| Crystal | Symmetry | System | Theory | Remark | Result | measured |
|---|---|---|---|---|---|---|
| C3H6O2 | P21/c, no. 14 | - | r2SCAN+rVV10 | - | electrons per atom (filled shells, C 2p) 2.8; band centre from the valence band top (filled shells, C 2p) -3.74 eV; electrons per atom (filled shells, H 1s) 0.7; band centre from the valence band top (filled shells, H 1s) -4.25 eV; electrons per atom (filled shells, O 2p) 4.7; band centre from the valence band top (filled shells, O 2p) -3.29 eV | - |
| NaAcF4 | P4/mmm | - | DFT-r2SCAN | - | nearest neighbours (Ac–F) 2.50 Å; nearest neighbours (Na–F) 2.52 Å | - |
| VNb2 | I4/mmm, no. 139 | constrained to the VMo2 lattice | PET-OMat-S (machine-learned potential) | - | lowest optical phonon at the zone centre (negative if imaginary) 189.8 cm⁻¹ | - |
| SrV2O2F8 | C2/m | - | r2SCAN+rVV10 | - | nearest neighbours (V–O) 1.55 Å; nearest neighbours (V–F) 1.80 Å; nearest neighbours (Sr–F) 2.48 Å | - |
| LiSrNp2O8 | C2/m, no. 12 | - | DFT-HSE06 | - | calculated band gap 2.29 eV | - |
| LiAs3O8 | C2/m | - | AM05 | - | volume 11.9 Å³ per atom | - |
| C6H6Se4 | P21 | - | HSE06+D3 | - | volume 14.8 Å³ per atom | - |
| C9H12O5 | P-1, no. 2 | - | r2SCAN+rVV10 | - | electrons per atom (filled shells, C 2p) 2.6; band centre from the valence band top (filled shells, C 2p) -4.46 eV; electrons per atom (filled shells, H 1s) 0.7; band centre from the valence band top (filled shells, H 1s) -4.78 eV; electrons per atom (filled shells, O 2p) 4.5; band centre from the valence band top (filled shells, O 2p) -3.44 eV | - |
| Ti3Se4 | P63/m, no. 176 | - | DFT-r2SCAN | - | shear modulus 41 GPa; Young's modulus 99 GPa | - |
| CaRu2BSi2 | P4/mmm | - | PBEsol+DMFT | - | largest lasting moment of a d shell in the paramagnet 0.029 μB; largest instantaneous moment of a d shell 1.415 μB; mass enhancement of the quasiparticles 1.055 | - |
| Y3Pd5 | Cmcm | (110) surface, ending in Pd over Pd and 2 Y | DFT-r2SCAN | - | surface energy 1.38 J/m² | - |
| LiAlS2 (lithium aluminum disulfide) | P-4m2, no. 115 | - | DFT-PBEsol | doubtful | electron effective mass 0.49 electron masses | - |
| LaEuPt2Ge4 | Amm2, no. 38 | - | DFT-r2SCAN | - | formation energy -0.93 eV per atom | - |
| Mn2AlO2F3 | P-4m2, no. 115 | - | r2SCAN+U | - | magnetic moment 0.00 μB per atom | - |
| La2Pt4SbAs3 | P-4m2 | - | DFT-r2SCAN | - | states at the Fermi level per eV per atom of its element (As 4p) 0.24 | - |
| Y4GeSi3O14 | Pm, no. 6 | - | DFT-r2SCAN | - | formation energy -3.32 eV per atom | - |
| amorphous Sb25As5Te45Se25 | - | - | r2SCAN+rVV10 | a learned potential made the glass | harmonic heat capacity (100 K) 0.182 J/(g K); harmonic heat capacity (150 K) 0.203 J/(g K); harmonic heat capacity (200 K) 0.211 J/(g K); harmonic heat capacity (250 K) 0.216 J/(g K); harmonic heat capacity (300 K) 0.218 J/(g K); harmonic heat capacity (400 K) 0.221 J/(g K) | - |
| IrHCl6 | C2/m | - | r2SCAN+rVV10 | - | resistivity times mean free path along worst axis 274 ×10⁻¹⁶ Ω m² | - |
| ZrN (zirconium mononitride) | P-62m, no. 189 | biaxially strained by -1.2% in the (0001) plane | DFT-HSE06 | - | density of states within about 0.2 eV of the Fermi level 0.477 states/eV per atom; energy relative to the unstrained cell 5.533 meV/atom; mean in-plane stress, positive in tension -5.957 GPa | - |
| K2BaPbF6 | P21/c, no. 14 | - | DFT-r2SCAN | - | calculated least direct gap 5.18 eV; calculated band gap with spin-orbit coupling 4.70 eV | - |
| Cs3Sb2I6Cl3 | P-3m1, no. 164 | - | r2SCAN+rVV10 | - | field gradient Vzz (Sb) -4.59 ×10²¹ V/m²; field gradient's asymmetry (Sb) 0.00; quadrupole coupling size (Sb) 60.2 MHz; highest NQR line (Sb) 18.1 MHz; field gradient Vzz (I) 51.8 ×10²¹ V/m²; field gradient's asymmetry (I) 0.01 | - |
| CaCuAl | Pnma, no. 62 | - | PET-OMat-S (machine-learned potential) | - | lowest optical phonon at the zone centre (negative if imaginary) 82.82 cm⁻¹ | - |
| Bi2TeO6 | P21/c | - | DFT-r2SCAN | - | static dielectric constant 14.1 | Bi2TeO6 (phase not stated): static permittivity 56 (ceramic, microwave frequency, sintered in oxygen) |
| Hf9Re4As | P63/mmc, no. 194 | - | DFT-r2SCAN | - | calculated band gap 0.00 eV | - |